Computed values

Compound, Space group, Theory, Remark, Result
La8AsP3Se4, "C2, No. 5", r²SCAN, -, unit cell volume (32 atoms) 909.3 Å³
CoScTe, P63mc, r²SCAN, -, cell volume (6 atoms) 106.6 Å³
Ge3As4, P-43m, r²SCAN, -, unit cell volume 163.0 Å³; number of formula units Z 1; volume per atom 23.29 Å³
BaAu3GaS4, Pbca, r²SCAN, -, unit-cell volume 1873 Å³; number of atoms in the cell 72
LiSrAs (lithium strontium arsenide), "P6_3/mmc, No. 194", r²SCAN, -, unit cell volume 142.4 Å³; number of formula units Z 2
Ba4Pd3Si20, Pm-3n, r²SCAN, -, volume of the unit cell 1120 Å³; number of atoms in the cell 54; volume per atom 20.74 Å³
Sn6Se2TeS3, "C2, No. 5", r2SCAN+SOC, "doubtful: the cells may differ in a second way, such as a distortion that only some of them made, so their differences needn't come from the stated change", volume of the unit cell 659.5 Å³; number of formula units Z 2
SrPbGaTaO6, "R3, No. 146", r²SCAN, -, "unit cell volume (hexagonal axes, Z = 3) 371.7 Å³"
Cu2CdSiS3Se, "Cm, No. 8", r²SCAN, -, unit cell volume (Z = 2) 317.9 Å³
Er3HfN4 (erbium hafnium nitride), "Cmmm, No. 65", r²SCAN, -, volume of the unit cell 211.4 Å³; number of formula units Z 2; volume per atom 13.21 Å³
Ti2ZrMoC4, Pmmm, PBEsol, -, volume of the unit cell 85.09 Å³; number of formula units Z 1; volume per atom 10.64 Å³
SrVHTeO6, "P2_1/c, No. 14", r²SCAN, -, unit cell volume 567.6 Å³; number of formula units Z 4
Ta4AlW5 intermetallic, "P4/mmm, No. 123", EAM (force field), -, unit cell volume 168.1 Å³; number of atoms in the cell 10
Mg2MnAl3 intermetallic, "Pmna, No. 53", r²SCAN, -, cell volume (12 atoms) 207.4 Å³
KLaTi2O6 (potassium lanthanum titanium oxide), "Amm2, No. 38", PBE, -, conventional cell volume (Z = 2) 246.2 Å³
Ni2Si, Pnma, r²SCAN, -, volume of the unit cell (12 atoms) 127.8 Å³; volume per atom 10.65 Å³
TaMoN2, P2, r2SCAN+SOC, -, unit cell volume (4 atoms) 41.71 Å³
V12FeCoNi2 intermetallic, "Fm-3, No. 202", PET-OMat-S (machine-learned potential), -, cell volume (Z = 4) 807.6 Å³
Zr10Cu4InGa intermetallic, "Cmmm, No. 65", r²SCAN, -, cell volume 617.4 Å³; number of atoms in the cell 32
KNaSe2S, "P2_1, No. 4", r2SCAN+rVV10, -, conventional cell volume (10 atoms) 258.3 Å³
Mg3Hg2ZnSe6 (magnesium mercury zinc selenide), "P3m1, No. 156", PET-OMAD-S (machine-learned potential), -, unit-cell volume 316.6 Å³; number of formula units Z 1; volume per atom 26.39 Å³
Ga4N2PAs, "I-42m, No. 121", r²SCAN, -, volume of the conventional unit cell (16 atoms) 254.9 Å³; volume per atom 15.93 Å³
NaHgTe, C2/m, r2SCAN+rVV10, -, unit cell volume (Z = 4) 376.4 Å³; volume per atom 31.36 Å³
PdS6Br2, "P-1, No. 2", r2SCAN+rVV10, -, cell volume (Z = 1) 212.4 Å³
MoSBr, "F-43m, No. 216", r2SCAN+rVV10, -, volume of the conventional unit cell (Z = 16) 986.4 Å³
ScMnPt4 intermetallic, "F-43m, No. 216", SevenNet-0 (machine-learned potential), -, unit cell volume 417.1 Å³; number of atoms in the cell 24
zinc-blende GeSi, -, HSEsol, -, conventional cell volume 167.7 Å³; number of formula units Z 4; volume per atom 20.96 Å³
Sr2ZnSn2OS6, "P-42_1m, No. 113", PBE0, -, cell volume 601.2 Å³; number of atoms in the cell 24; volume per atom 25.05 Å³
Zn(HF)F2·H2O, "Cmc2_1, No. 36", HSE06+D3, -, volume of the unit cell 304.6 Å³; number of atoms in the cell 32; volume per atom 9.520 Å³
Ba2SrSeO6, "Fm-3m, No. 225", HSE06, -, unit cell volume (Z = 4) 585.1 Å³
potassium tetraperoxotantalate(V) (K3Ta(O2)4), "I-42m, No. 121", r²SCAN, -, volume of the conventional unit cell (24 atoms) 360.2 Å³
MgZnS2, Pna21, r²SCAN, -, conventional cell volume 337.3 Å³; number of formula units Z 4; volume per atom 21.08 Å³